Calculated properties

compound	symmetry	system	method	volume that one added H atom takes up [Å³]	change of the cell's net moment with one H atom added [μB]
SnGa$_2$BeAs$_4$	I-4	hydrogen interstitial	r2SCAN	12.7	0.00